Simulation summary

Co2PtSc (P4/mmm) (up-up-down-down magnetic structure) was studied in WC, where its D(E) averaged from about 0.4 eV below to about 0.4 eV above EF equals 1.280 states/eV per atom, its maximum local spin moment equals 1.175 μ_B and its total energy relative to the calculation initialised with parallel magnetic moments equals 21.21 meV per Co atom.

Be2Cd3Te5 (I-4m2) was studied in TASK, where its directionally averaged hole effective mass (harmonic mean) equals 0.302 mₑ.

Within PBEsol, Ba4PoTe3 (Pm-3m) ((001) plane strained biaxially by +2.4%, remaining dimensions unchanged) is found to have a frequency of the lowest Γ-point optical mode (negative values denote imaginary frequencies) of 36.29 cm⁻¹, an average ε∞ of 6.254 and a directionally averaged long-wavelength refractive index of 2.501.

KGa(SeO3)2 (Pnma) was studied in r²SCAN, where its phonon free energy at 50 K equals 65 meV atom⁻¹, its phonon free energy at 100 K equals 63 meV atom⁻¹, its phonon free energy at 200 K equals 51 meV atom⁻¹, its phonon free energy at 298 K equals 32 meV atom⁻¹, its phonon free energy at 600 K equals -62 meV atom⁻¹ and its phonon free energy at 1000 K equals -243 meV atom⁻¹.

Within r2SCAN with HSE06 band edges, Si on the Be site in BeMgP4Si2 (I-4) (at the allowed chemical potentials that minimize its formation energy) (remark: further charges may be stable) is found to have a ΔEf(q = +2) with the Fermi energy at the VBM of -1.79 eV, a ΔEf(q = +1) with the Fermi energy at the VBM of -0.42 eV and a ΔEf(q = 0) with the Fermi energy at the VBM of 1.42 eV.

Within r2SCAN+rVV10, C14H12MnN2O4S (P-1) is found to have an elastic tensor component C44 of 13.4 GPa, an elastic tensor component C55 of 7.4 GPa, an elastic tensor component C66 of 8.4 GPa, an elastic tensor component C14 of -2.0 GPa, an elastic tensor component C15 of 0.1 GPa and an elastic tensor component C16 of 1.8 GPa.

C10H14Cu2I2N4Se2 (P21/c) was studied in r2SCAN+rVV10, where its electron effective mass me* at 11° from c equals 2.9 mₑ, its effective mass of electrons along the crystallographic b axis equals 3.2 mₑ and its mn* at 11° to the bc-plane normal equals 13 mₑ.

Within HSE06, CuBS2 (I-42d) is found to have a median photon energy of the optical transitions of 7.411 eV.

Cl6LiRb2Y (P21/c) was studied in r2SCAN+rVV10, where its E_hull equals 0.0 meV atom⁻¹, its E_coh equals 4.04 eV atom⁻¹ and its mass per unit volume equals 2.96 g/cc.

Within r²SCAN, Ba3Zn3(TeO6)(PO4)2 (P321) is found to have a splitting of the top two valence bands of 0.00 eV.

Within HSE06, ZnGa2SiP4 (I-42m) is found to have a frequency of the lowest Γ-point optical mode (negative values denote imaginary frequencies) of 107.7 cm⁻¹.

Within r²SCAN, AlHfRh2 (P4/mmm) is found to have a Re εr at 633 nm wavelength of -0.46 and an ε2 at 633 nm of 15.

Within r²SCAN, PdY (Cmcm) is found to have a bulk elastic modulus of 89 GPa.

Within r²SCAN, MgCu2-type Pt2Sr is found to have an elastic tensor component C11 of 189 GPa, an elastic tensor component C12 of 101 GPa and an elastic tensor component C44 of 62.4 GPa.

Li3PaPu2Se6 (C2/m) was studied in r²SCAN, where its dNN(Li–Se) equals 2.84 angstrom, its dNN(Pa–Se) equals 2.88 angstrom and its dNN(Pu–Se) equals 2.95 angstrom.

Holes in the valence band of C16H16I2O14Zn2 (C2) was studied in HSE06+SOC (remark: The holes are so heavy that they may hop rather than move in bands, which the calculation assumes), where its peak τ-scaled power factor σS²/τ at 300 K equals 4.1 ×10¹⁰ W/(m K² s), its peak τ-scaled power factor σS²/τ at 600 K equals 3.8 ×10¹⁰ W/(m K² s) and its peak τ-scaled power factor σS²/τ at 900 K equals 3.3 ×10¹⁰ W/(m K² s).

the (211) L21 Pd2SnTi surface was studied in PBEsol, where its vacuum work function equals 4.35 eV.

Within r²SCAN, Al4FeIr2 (R-3m) is found to have a Fe 3d contribution to N(EF) in states per eV per Fe atom of 0.96, an Ir 5d contribution to N(EF) in states per eV per Ir atom of 0.26 and an Al 3p contribution to N(EF) in states per eV per Al atom of 0.17.

ordered Li2SrGe0.8Si0.2O4 (I-4) was studied in r²SCAN, where its net magnetic moment μ equals 0.00 μB/atom.

The Cd vacancy in Cd2HgS3 (Cmc21) (at the allowed chemical potentials that minimize its formation energy) was studied in r2SCAN+rVV10 with HSE06 band edges, where its ΔEf(q = +4) with the Fermi energy at the VBM equals 0.76 eV, its ΔEf(q = +3) with the Fermi energy at the VBM equals 0.84 eV, its ΔEf(q = +2) with the Fermi energy at the VBM equals 0.95 eV, its ΔEf(q = +1) with the Fermi energy at the VBM equals 1.75 eV, its ΔEf(q = 0) with the Fermi energy at the VBM equals 2.09 eV and its ΔEf(q = -2) with the Fermi energy at the VBM equals 3.66 eV.

Within LDA, BaTi2HfO6 (P4/mmm) is found to have a D(E) averaged from about 0.2 eV below to about 0.2 eV above EF of 0.461 states/eV per atom.

Within r²SCAN, Gd11Ni4In9 (Cmmm) is found to have a dNN(Gd–Ni) of 2.77 angstrom, a dNN(Ni–In) of 2.93 angstrom and a dNN(Gd–In) of 3.16 angstrom.

Ca2LaAlO (P4/mmm) was studied in r²SCAN, where its elastic tensor component C11 equals 105 GPa, its elastic tensor component C12 equals 39.7 GPa, its elastic tensor component C13 equals 33.3 GPa, its elastic tensor component C33 equals 128 GPa, its elastic tensor component C44 equals 46.7 GPa and its elastic tensor component C66 equals 55.3 GPa.

Within revPBE, INa (Fm-3m) is found to have an aggregate shear modulus of 7.11 GPa, an effective isotropic Young modulus Y of 17.9 GPa, an isotropic Poisson's ratio of 0.258, a single-crystal elastic constant C11 of 22.6 GPa, a single-crystal elastic constant C12 of 7.2 GPa and a single-crystal elastic constant C13 of 7.2 GPa. Measurements on it find a shear modulus of 8.4 GPa, a Young's modulus of 22 GPa, a Poisson's ratio of 0.27 (cubic, 293 K, polycrystal average from single-crystal data), a C11 of 29.31 GPa (single crystal, 293 K, ultrasonic) and a C12 of 8.8 GPa (NaCl structure, single crystal, 298 K, adiabatic, ultrasonic).